At the PBEsol level, ordered GeTe0.75Se0.25 (R3m) shows a mean Grüneisen parameter at 300 K of 1.289, a heat capacity at constant pressure at 300 K of 49.54 J/(mol K) and an entropy at 298.15 K of 87.42 J/(mol K).
At the r2SCAN level, chalcopyrite copper gallium ditelluride (CuGaTe2) shows a mean Grüneisen parameter at 300 K of 1.078, a heat capacity at constant pressure at 300 K of 96.84 J/(mol K) and an entropy at 298.15 K of 160.56 J/(mol K).